lanthanum oxycyanamide (space group P6_3/mmc) was studied in r²SCAN, where its electron density of states mass equals 3.9 m_e, its effective density of conduction states at 300 K equals 2e+20 per cm³, its distance to the next conduction band equals 0.00 eV, its hole mass equals 2.3 m_e, its hole density of states mass equals 14 m_e and its effective density of valence states at 300 K equals 1.3e+21 per cm³.